PBEsol predicts that Cs2ZrF4Br2 [P4/mmm] has a unit-cell volume of 228.5 Å³ and a number of formula units Z of 1.
PBEsol predicts that Hg1 Ni1 Pt4 [P4/mmm] has a unit-cell volume (Z = 1) of 89.77 Å³.
PBE predicts that In1 O2 Sb1 Te2 [Cmmm] has a unit-cell volume of 281.0 Å³ and a number of formula units Z of 2.
PBEsol predicts that NbP [P-6m2] has a unit-cell volume (2 atoms) of 31.14 Å³.
MACE-MPA-0 (machine-learned potential) gives ScAgSnS3 [Cmcm] a unit-cell volume (Z = 4) of 555.8 Å³.
r2SCAN predicts that Co2 Ga1 Ir2 Mn2 Si1 [P-4m2] has a unit-cell volume of 100.6 Å³, a number of formula units Z of 1 and a volume per atom of 12.58 Å³.
PBEsol gives O6 Sn1 Ti2 [C222] a unit-cell volume (Z = 2) of 376.2 Å³ and a volume per atom of 20.90 Å³.
r2SCAN gives chalcopyrite BeSiN2 [I-42d] a unit-cell volume (Z = 4) of 133.1 Å³.